Calculated properties

Compound, Symmetry, Method, Energy above the convex hull [meV per atom], Cohesive energy [eV per atom], Electronic DOS g(E_F) [per eV per atom], Unrenormalised electronic heat capacity coefficient [mJ/(mol K²)], Crystal density [g/cm^3]
Ti2Cr3Si4, "P21/c, No. 14", r2SCAN, 19, 4.77, 0.38, 8.01, 5.08
Sr4Rh3O10, "I4/mmm, No. 139", r2SCAN, 51, 5.00, 0.56, 22.4, 6.25